First-principles data

| crystal | symmetry | functional | average lattice thermal conductivity κL at room temperature without isotope scattering (Boltzmann transport equation, r2SCAN) [W m-1 K-1] | 4-phonon to total scattering rate ratio for heat-carrying modes (phonon BTE, r2SCAN, 300 K) [%] |
|---|---|---|---|---|
| potassium copper titanium sulfide K2Cu2TiS4 | P4_2/mcm, #132 | DFT (r2SCAN) | 1.88 | 14 |